Simulation summary

Crystal; Space group; Method; Result
ordered W0.5Mo0.5Te0.5Se1.5; P3m1, trigonal; r2SCAN+rVV10; ab-plane effective electron mass 0.52 m_0
CsYMnTe3; Cmcm; r2SCAN+rVV10; "electron effective mass along c 1.1 m_0; me* along a 1.4 m_0; electron effective mass along the b axis 14 m_0"
USiO4; I41/amd; r2SCAN+U; "ab-plane effective electron mass 8.4 m_0; electron effective mass along c 38 m_0"
francium nickel phosphide (Fr2NiP2); Cmcm, orthorhombic; r2SCAN+rVV10; "me* along a 0.57 m_0; electron effective mass along c 0.70 m_0; electron effective mass along the b axis 0.77 m_0"
iron gold scandium oxide (FeAu2ScO6); C2/c, monoclinic; r2SCAN+U; "electron effective mass along the b axis 0.46 m_0; conduction-band effective mass at 6° from the a axis 1.6 m_0; conduction-band effective mass at 6° from the normal to the (001) plane 16 m_0"
BiPdSbO6; P-31c, trigonal; DFT-r2SCAN; "ab-plane effective electron mass 1.9 m_0; electron effective mass along c 1.1 m_0"
potassium iron arsenide (KFeAs); P4/nmm, tetragonal; r2SCAN+rVV10; "ab-plane effective electron mass 0.69 m_0; electron effective mass along c 5.8 m_0"
Na-Mn-Bi compound NaMnBi; P4/nmm, tetragonal; r2SCAN+rVV10; "ab-plane effective electron mass 1.1 m_0; electron effective mass along c 1.1 m_0"